According to r2SCAN, the (1 1 0) face of tetragonal CrO6PdTe (P42nm, No. 102) (outermost layer 2 O, subsurface O) has an azimuthally averaged tensile surface stress of 2.1 N/m.
At the r2SCAN level, the (1 1 0) face of orthorhombic Ce3Tl5 (Cmcm, No. 63) (outermost layer a half-occupied layer of Tl, subsurface Ce) shows an azimuthally averaged tensile surface stress of 0.6 N/m.
According to r2SCAN+rVV10, the (0 1 0) face of monoclinic Cu2HgSSiTe3 (Cm, No. 8) (outermost layer CuTe, subsurface HgSiTeS) has an azimuthally averaged tensile surface stress of 0.1 N/m.
According to r2SCAN, the (0 1 0) face of orthorhombic AlNOZn (Pmc21, No. 26) (outermost layer O, subsurface Al) has an azimuthally averaged tensile surface stress of -1.9 N/m.